DFT results

| formula | space group | functional | resistivity at 300 K [μΩ cm] |
|---|---|---|---|
| YPt5Al2 | I4/mmm | PBEsol + SOC | 13.0 |